Task: estimate the DFT-PBEsol result for ordered Ga$_{0.5}$Al$_{0.5}$P$_{0.5}$Sb$_{0.5}$ (Cm, #8).
Answer: shear modulus (Hill average) 36.18 GPa, Young's modulus (Hill average) 91.80 GPa, Poisson's ratio (Hill average) 0.269, Vickers hardness (empirical estimate) 5.462 GPa and longitudinal speed of sound in a polycrystal 5.175 km/s

Task: estimate the PET-OMat-S (machine-learned potential) result for Li2CdSTe (P3m1).
Answer: shear modulus (Hill average) 10.77 GPa, Young's modulus (Hill average) 28.85 GPa, elastic constant C11 51.23 GPa, elastic constant C12 28.75 GPa, elastic constant C13 15.76 GPa and elastic constant C33 48.17 GPa

Q: What does PET-OMat-S (machine-learned potential) give for Y4Ni6TlInGe8 (I-42m)?
A: The shear modulus (Hill average) is 28.23 GPa, the Young's modulus (Hill average) is 77.28 GPa, the highest zone-centre vibration of the computed cell is 290.5 cm⁻¹, the energy of mixing from Y2Ni3TlGe4 and Y2Ni3InGe4 in the P-4m2 structure is 0.094 meV/atom, the Poisson's ratio (Hill average) is 0.369 and the longitudinal speed of sound in a polycrystal is 4.232 km/s.

Q: What does MACE-MPA-0 (machine-learned potential) give for Pt$_2$MoTa (Pmmm, #47)?
A: The shear modulus (Hill average) is 118.4 GPa, the Young's modulus (Hill average) is 309.4 GPa, the Poisson's ratio (Hill average) is 0.306, the longitudinal speed of sound in a polycrystal is 4.931 km/s, the transverse speed of sound in a polycrystal is 2.605 km/s and the elastic Debye temperature is 345.0 K.

Q: What does MACE-MPA-0 (machine-learned potential) give for Al$_6$AuNiPt$_2$ (P3m1, #156)?
A: The shear modulus (Hill average) is 67.04 GPa, the Young's modulus (Hill average) is 174.1 GPa, the elastic constant C11 is 220.3 GPa, the elastic constant C12 is 97.38 GPa, the elastic constant C13 is 99.34 GPa and the elastic constant C33 is 266.3 GPa.

Q: What does DFT-PBEsol give for CsGeSb (P3m1)?
A: The shear modulus (Hill average) is 15.36 GPa, the Young's modulus (Hill average) is 38.97 GPa, the elastic constant C11 is 55.03 GPa, the elastic constant C12 is 16.50 GPa, the elastic constant C13 is 18.27 GPa and the elastic constant C33 is 38.84 GPa.

Q: What does MACE-MPA-0 (machine-learned potential) give for YPdAg4 (F-43m)?
A: The shear modulus (Hill average) is 17.16 GPa, the Young's modulus (Hill average) is 48.50 GPa, the elastic constant C11 is 130.4 GPa, the elastic constant C12 is 73.93 GPa, the elastic constant C44 is 12.15 GPa and the Poisson's ratio (Hill average) is 0.413.

Task: estimate the PET-OMAD-S (machine-learned potential) result for WTiC (P31m, #157).
Answer: shear modulus (Hill average) 128.0 GPa, Young's modulus (Hill average) 327.5 GPa, elastic constant C11 410.7 GPa, elastic constant C12 164.7 GPa, elastic constant C13 165.1 GPa and elastic constant C33 409.7 GPa

Task: estimate the SevenNet-l3i5 (machine-learned potential) result for LaCu2BiO2S2 (P4mm).
Answer: shear modulus (Hill average) 22.02 GPa, Young's modulus (Hill average) 59.74 GPa, elastic constant C11 132.8 GPa, elastic constant C12 44.71 GPa, elastic constant C13 46.51 GPa and elastic constant C33 92.15 GPa

Q: What does DFT-r2SCAN give for antiperovskite SnSr$_3$O?
A: The shear modulus (Hill average) is 39.50 GPa, the Young's modulus (Hill average) is 93.31 GPa, the elastic constant C11 is 96.79 GPa, the elastic constant C12 is 24.74 GPa, the elastic constant C44 is 42.01 GPa and the highest zone-centre vibration of the computed cell is 253.2 cm⁻¹.

Q: What does MACE-MPA-0+D3(BJ) (machine-learned potential) give for GaAgSeSO$_8$ (C2/m, #12) (C2/m configuration, 100% heteroatomic pairs)?
A: The shear modulus (Hill average) is 18.86 GPa, the Young's modulus (Hill average) is 48.96 GPa, the highest zone-centre vibration of the computed cell is 1185 cm⁻¹, the energy relative to the Cm order is -1.128 meV/atom, the Poisson's ratio (Hill average) is 0.298 and the longitudinal speed of sound in a polycrystal is 3.906 km/s.

Task: estimate the DFT-PBEsol result for cubic Ca2Sn (Fm-3m).
Answer: shear modulus (Hill average) 21.55 GPa, Young's modulus (Hill average) 53.10 GPa, elastic constant C11 66.69 GPa, elastic constant C12 16.22 GPa and elastic constant C44 19.39 GPa

Q: What does PET-OMat-S (machine-learned potential) give for Pd$_6$AlTe (P4/mmm, #123) (in the ScPd$_6$Te lattice)?
A: The shear modulus (Hill average) is 24.52 GPa, the Young's modulus (Hill average) is 69.00 GPa, the elastic constant C11 is 142.3 GPa, the elastic constant C12 is 116.3 GPa, the elastic constant C13 is 110.2 GPa and the elastic constant C33 is 153.2 GPa.

Task: estimate the PBEsol+D3(BJ)-ATM result for ordered Rb$_{0.5}$K$_{0.5}$AgSe (P4mm, #99).
Answer: shear modulus (Hill average) 14.81 GPa, Young's modulus (Hill average) 39.15 GPa, elastic constant C11 65.80 GPa, elastic constant C12 15.46 GPa and elastic constant C13 27.59 GPa

Task: estimate the MACE-MPA-0 (machine-learned potential) result for Cu$_3$FeC$_6$N$_6$ (P$\bar{3}$1m, #162).
Answer: shear modulus (Hill average) 11.15 GPa, Young's modulus (Hill average) 31.19 GPa, elastic constant C11 51.05 GPa, elastic constant C12 33.19 GPa, elastic constant C13 72.08 GPa and elastic constant C33 187.5 GPa

Q: What does MACE-MPA-0 (machine-learned potential) give for BiCuBa (P6$_3$/mmc, #194)?
A: The shear modulus (Hill average) is 23.67 GPa, the Young's modulus (Hill average) is 58.94 GPa, the elastic constant C11 is 82.07 GPa, the elastic constant C12 is 28.79 GPa, the elastic constant C13 is 22.65 GPa and the elastic constant C33 is 48.16 GPa.

Q: What does DFT-PBEsol give for MnLiKCl$_6$ (P312, #149)?
A: The shear modulus (Hill average) is 6.99 GPa, the Young's modulus (Hill average) is 18.23 GPa, the elastic constant C11 is 29.72 GPa, the elastic constant C12 is 12.25 GPa, the elastic constant C13 is 10.37 GPa and the elastic constant C33 is 18.91 GPa.

Task: estimate the PET-OMat-S (machine-learned potential) result for ordered Ga$_{0.8}$In$_{0.2}$ (C2/m, #12).
Answer: shear modulus (Hill average) 5.96 GPa, Young's modulus (Hill average) 17.13 GPa, Poisson's ratio (Hill average) 0.436, longitudinal speed of sound in a polycrystal 2.960 km/s, transverse speed of sound in a polycrystal 0.999 km/s and elastic Debye temperature 120.9 K

Q: What does PET-OMAD-S (machine-learned potential) give for BiRbSTe (R3m, #160)?
A: The shear modulus (Hill average) is 17.65 GPa, the Young's modulus (Hill average) is 44.49 GPa, the elastic constant C11 is 56.08 GPa, the elastic constant C12 is 15.62 GPa, the elastic constant C13 is 20.61 GPa and the elastic constant C33 is 52.49 GPa.

Q: What does PET-OMat-S (machine-learned potential) give for InNi$_4$Y (F$\bar{4}$3m, #216)?
A: The shear modulus (Hill average) is 56.18 GPa, the Young's modulus (Hill average) is 147.4 GPa, the elastic constant C11 is 186.6 GPa, the elastic constant C12 is 102.0 GPa, the elastic constant C44 is 67.94 GPa and the Poisson's ratio (Hill average) is 0.311.

Q: What does PET-OMat-S (machine-learned potential) give for LiGe$_2$As$_3$ (Imm2, #44)?
A: The shear modulus (Hill average) is 22.00 GPa, the Young's modulus (Hill average) is 56.14 GPa, the Poisson's ratio (Hill average) is 0.276, the longitudinal speed of sound in a polycrystal is 4.035 km/s, the transverse speed of sound in a polycrystal is 2.244 km/s and the elastic Debye temperature is 258.4 K.

Task: estimate the PET-MAD-S 1.6 (machine-learned potential) result for ZnAuYLa (F$\bar{4}$3m, #216).
Answer: shear modulus (Hill average) 19.12 GPa, Young's modulus (Hill average) 52.13 GPa, elastic constant C11 81.80 GPa, elastic constant C12 54.21 GPa, elastic constant C44 23.80 GPa and Poisson's ratio (Hill average) 0.363

Task: estimate the DFT-r2SCAN result for Pb$_3$CaF$_8$ (Pm$\bar{3}$m, #221).
Answer: shear modulus (Hill average) 28.54 GPa, Young's modulus (Hill average) 76.58 GPa, highest zone-centre vibration of the computed cell 352.0 cm⁻¹, energy of mixing from CaF2 and PbF2 in the Fm-3m structure 12.80 meV/atom, Poisson's ratio (Hill average) 0.341 and longitudinal speed of sound in a polycrystal 4.142 km/s

Task: estimate the SevenNet-l3i5 (machine-learned potential) result for ZrVAs2 (P63mc) (remark: not the ground state).
Answer: shear modulus (Hill average) 40.48 GPa, Young's modulus (Hill average) 108.0 GPa, elastic constant C11 145.6 GPa, elastic constant C12 83.32 GPa, elastic constant C13 99.01 GPa and elastic constant C33 122.2 GPa

Task: estimate the MACE-MPA-0 (machine-learned potential) result for Y2SeH4 (R-3m).
Answer: shear modulus (Hill average) 56.48 GPa, Young's modulus (Hill average) 135.6 GPa, elastic constant C11 172.0 GPa, elastic constant C12 45.40 GPa, elastic constant C13 21.66 GPa and elastic constant C33 160.4 GPa

Q: What does PET-OMAD-S (machine-learned potential) give for Ba$_3$STe$_2$ (P$\bar{3}$m1, #164)?
A: The shear modulus (Hill average) is 18.97 GPa, the Young's modulus (Hill average) is 48.03 GPa, the elastic constant C11 is 57.19 GPa, the elastic constant C12 is 19.37 GPa, the elastic constant C13 is 25.49 GPa and the elastic constant C33 is 52.44 GPa.

Q: What does GAM give for In$_3$AgP$_2$Te$_2$ (P$\bar{4}$m2, #115)?
A: The shear modulus (Hill average) is 18.84 GPa, the Young's modulus (Hill average) is 48.74 GPa, the elastic constant C11 is 71.15 GPa, the elastic constant C12 is 17.50 GPa, the elastic constant C13 is 29.62 GPa and the elastic constant C33 is 58.48 GPa.

Task: estimate the PET-OMat-S (machine-learned potential) result for Ga$_3$Co$_4$V (I4/mmm, #139).
Answer: shear modulus (Hill average) 65.62 GPa, Young's modulus (Hill average) 174.6 GPa, elastic constant C11 292.0 GPa, elastic constant C12 77.57 GPa, elastic constant C13 148.5 GPa and elastic constant C33 212.7 GPa

Task: estimate the MACE-MPA-0 (machine-learned potential) result for SrAuNaSe$_2$ (P2/c, #13).
Answer: shear modulus (Hill average) 13.02 GPa, Young's modulus (Hill average) 34.24 GPa, Poisson's ratio (Hill average) 0.315, longitudinal speed of sound in a polycrystal 2.963 km/s, transverse speed of sound in a polycrystal 1.541 km/s and elastic Debye temperature 168.7 K

Task: estimate the SevenNet-l3i5+D3(BJ) (machine-learned potential) result for ScSr$_2$O$_3$Cl (P4/nmm, #129).
Answer: shear modulus (Hill average) 42.34 GPa, Young's modulus (Hill average) 108.0 GPa, elastic constant C11 141.8 GPa, elastic constant C12 67.94 GPa, elastic constant C13 46.60 GPa and elastic constant C33 120.2 GPa

Q: What does DFT-r2SCAN give for alumina (R$\bar{3}$, #148)?
A: The shear modulus (Hill average) is 143.3 GPa, the Young's modulus (Hill average) is 351.0 GPa, the elastic constant C11 is 497.0 GPa, the elastic constant C12 is 135.1 GPa and the elastic constant C13 is 78.03 GPa.
In the lab, Al2O3 (phase not stated) shows a shear modulus of 148.14 GPa. In the lab, Al2O3 (rhombohedral, R-3c) shows a Young's modulus of 400 GPa (ceramic, 293 K).

Task: estimate the MACE-MPA-0 (machine-learned potential) result for Y$_6$CSb$_2$S$_3$ (C2/m, #12).
Answer: shear modulus (Hill average) 32.15 GPa, Young's modulus (Hill average) 81.68 GPa, Poisson's ratio (Hill average) 0.270, longitudinal speed of sound in a polycrystal 4.498 km/s, transverse speed of sound in a polycrystal 2.523 km/s and elastic Debye temperature 288.8 K